First-principles data

| compound | space group | theory | average interband contribution to Im(ε) in the 800–2500 nm range |
|---|---|---|---|
| Y2RhSn4 | Amm2 | r2SCAN | 29 |
| Hf4GeP | P4/mcc | r2SCAN | 26 |
| Ca5Si7 | P-62m | r2SCAN | 17 |
| ScAg2Zn9 | R-3m | r2SCAN | 48 |
| Sr3Ag7In2 | R-3m | r2SCAN | 51 |
| BaRu2Ga2B | P4/mmm | r2SCAN | 14 |
| La2NiIr2 | Immm | r2SCAN | 37 |
| Pt5Zn2Ga | Pbam | r2SCAN | 44 |
| Ta2VC2 | C2/m | r2SCAN | 35 |
| NbVB | I4/mmm | r2SCAN | 37 |
| MoMnInC | P-3m1 | r2SCAN | 24 |
| PdGe2 | Cmce | r2SCAN | 37 |
| TiIr5 | Cmmm | r2SCAN | 66 |
| Sc2AuSi2 | P4/mbm | r2SCAN | 23 |
| Ca2LaSnO | P4/mmm | r2SCAN | 10 |